Computed values

Task: estimate the r²SCAN result for tetragonal ScZrRuRh (P4mm, No. 99).
Answer: position of the reflectivity dip 440 nm and reflectivity at the bottom of the spectral dip 41 %

Q: What does r2SCAN+U give for monoclinic Cu2Mn3O8 (110) (C2/m, No. 12) (terminated by O over O and Cu)?
A: The surface energy is 1.2 J/m2.

Q: What does an estimate of Ce³⁺'s light (r2SCAN+U ΔSCF and a learned potential's force constants, scaled to measurement) give for monoclinic KGdSiS4 (P21/m, No. 11)?
A: The estimated Ce³⁺ 5d→4f emission energy is 2.72 eV.

Q: What does r²SCAN give for cubic ZrCoCuAl (F-43m, No. 216)?
A: The E_form is -0.4 eV atom⁻¹.

Task: estimate the r²SCAN result for CaIrO3 (P6322).
Answer: width of the energy range where the principal components of Re ε differ in sign 1.44 eV and mean imaginary part of the interband dielectric function from 800 to 2500 nm 0.23

Task: estimate the r²SCAN result for orthorhombic SrMg4Cu (Pmma, No. 51).
Answer: main component V_zz of the EFG tensor at Sr 2.67 ×10²¹ V/m², Sr quadrupolar asymmetry parameter η_Q 0.26, magnitude of C_Q(Sr) 19.7 MHz, frequency of the uppermost Sr NQR line 3.26 MHz, main component V_zz of the EFG tensor at Cu -0.98 ×10²¹ V/m² and Cu quadrupolar asymmetry parameter η_Q 0.91

Task: estimate the r²SCAN result for orthorhombic La5Sn (Cmmm, No. 65).
Answer: spin contribution to the total magnetic moment with SOC 0.63 μB per formula unit

Q: What does r²SCAN give for tetragonal Sc5Cu4Zn (P4/mmm, No. 123)?
A: The d_NN(Sc–Cu) is 2.79 Å and the d_NN(Sc–Zn) is 2.87 Å.

Task: estimate the r2SCAN+SOC result for p-type transport in triclinic C16H11Cl4CsO6 (P-1, No. 2) (remark: The holes are so heavy that they may hop rather than move in bands, which the calculation assumes).
Answer: thermoelectric power (TEP) at room temperature with doping of 1e+18 per cubic centimetre 724 uV/K, thermoelectric power (TEP) at room temperature with doping of 1e+19 per cubic centimetre 525 uV/K, thermoelectric power (TEP) at room temperature with doping of 1e+20 per cubic centimetre 326 uV/K and thermoelectric power (TEP) at room temperature with doping of 1e+21 per cubic centimetre 120 uV/K

Task: estimate the r2SCAN+rVV10 result for triclinic C16H20Te2 (P-1, No. 2).
Answer: directional harmonic mean hole mass ⟨1/m_h*⟩⁻¹ 2.837 m0

Q: What does r2SCAN+U give for TlV2(P2O7)2 (P-1)?
A: The atomic volume is 13 Å³/atom.

Q: What does r2SCAN+rVV10 give for rhombohedral CsHoS2 (R-3m, No. 166)?
A: The elastic tensor component C11 is 91.2 GPa, the elastic tensor component C12 is 24.7 GPa, the elastic tensor component C13 is 27.6 GPa, the elastic tensor component C33 is 98.9 GPa, the elastic tensor component C44 is 29.0 GPa and the elastic tensor component C14 is 11.1 GPa.

Task: estimate the PET-MAD-S 1.6 (machine-learned potential) result for rhombohedral In2Ga2Al3Sb7 (R3m, No. 160) (remark: without LO-TO splitting).
Answer: highest Γ-point phonon frequency 319 1/cm

Task: estimate the r2SCAN+U result for monoclinic ZrTiMoO6 (Pc, No. 7) (remark: without LO-TO splitting).
Answer: highest Γ-point phonon frequency 784 1/cm

Task: estimate the r²SCAN result for Ba2InSn8 (P-1).
Answer: DOS at the Fermi level (SOC included) 0.34 per eV per atom

Task: estimate the r²SCAN result for Zr2CoRu5B2 (P4/mbm).
Answer: magnitude of C_Q(Co) 21.2 MHz, frequency of the uppermost Co NQR line 4.54 MHz, main component V_zz of the EFG tensor at B 0.16 ×10²¹ V/m², B quadrupolar asymmetry parameter η_Q 0.10, magnitude of C_Q(B) 0.154 MHz and frequency of the uppermost B NQR line 0.077 MHz

Q: What does r2SCAN+U shifted to the HSE06 gap give for orthorhombic SnV2WO8 (Cmmm, No. 65)?
A: The long-wavelength refractive index is 2.44, the electronic part of the relative permittivity (ε_el) is 5.97, the index of refraction n for 589 nm light is 2.75, the long-wavelength birefringence is 0.244, the Δn at 589 nm is 0.648 and the direct absorption edge (α = 1 μm⁻¹) is 1.75 eV.

Task: estimate the r2SCAN+U+rVV10 result for monoclinic Rb2TlVCl6 (P21/m, No. 11).
Answer: E above hull 32 meV atom⁻¹, mass per unit volume 3.60 g cm⁻³ and E_form (SOC) -1.732 eV atom⁻¹

Q: What does r²SCAN give for ZrCuGaAl (Pmmm)?
A: The computed energy band gap is 0.0 eV.

Task: estimate the r²SCAN result for tetragonal Rh3CuIn4 (I4/mmm, No. 139).
Answer: magnitude of C_Q(In) 115 MHz and frequency of the uppermost In NQR line 19.0 MHz

Q: What does HSE06 give for triclinic C3H4ON2S (P-1, No. 2)?
A: The computed E_g^dir is 3.89 eV and the computed electronic band gap E_g with SOC included is 3.80 eV.

Q: What does r²SCAN give for trigonal ThCoAs (P-3m1, No. 164)?
A: The DOS at the Fermi level (SOC included) is 0.61 per eV per atom.

Task: estimate the r2SCAN-L result for orthorhombic W2Mo2CrC5 (Amm2, No. 38) ((001) in-plane biaxial strain of -4.5%, no out-of-plane cell relaxation).
Answer: electronic DOS in a window of about ±0.2 eV centered on the Fermi energy 0.188 states/eV per atom

Task: estimate the HSE06 result for the (110) surface of TiSn2O6 (P42/mnm) (ending in 3 O over Ti2Sn4O6, from the bulk band edges).
Answer: E_vac − E_CBM 5.2 eV

Q: What does r2SCAN+rVV10 give for monoclinic Li2Tl2USe4 (C2/m, No. 12)?
A: The net spin moment is 0.2 μB per atom.

Task: estimate the HSE06 result for the sulfur 2p3/2 core state in monoclinic ordered Sb2Se1.5S1.5 (P21/m, No. 11).
Answer: binding energy relative to the valence band maximum 160.40 eV

Task: estimate the r²SCAN result for orthorhombic AgZn3Al2 (Pmc21, No. 26).
Answer: real relative permittivity (n² − k²) at 633 nm -38 and imaginary part of the dielectric constant at a wavelength of 633 nm 38

Task: estimate the HSEsol result for LuAl31Sb16P16 (C2).
Answer: net spin moment 0.0 μB per atom

Task: estimate the r2SCAN+U result for tetragonal PuPoO4 (I41/amd, No. 141).
Answer: local magnetic moment on Pu 3.66 μB

Q: What does r²SCAN give for Zr3N4 (Fd-3m)?
A: The E above hull is 43 meV atom⁻¹, the cohesive energy (E_coh) is 6.94 eV atom⁻¹ and the mass per unit volume is 5.74 g cm⁻³.
When Zr3N4 (phase not stated) is measured, the density is 5.9 g/cm³.

Q: What does r²SCAN give for monoclinic NiGe2 (C2/m, No. 12)?
A: The width of the energy range where the principal components of Re ε differ in sign is 0.00 eV and the mean imaginary part of the interband dielectric function from 800 to 2500 nm is 38.

Q: What does r²SCAN give for monoclinic Sr6CaMg2 (C2/m, No. 12)?
A: The elastic tensor component C11 is 23.0 GPa, the elastic tensor component C12 is 11.2 GPa, the elastic tensor component C13 is 11.7 GPa, the elastic tensor component C22 is 24.8 GPa, the elastic tensor component C23 is 8.8 GPa and the elastic tensor component C33 is 22.1 GPa.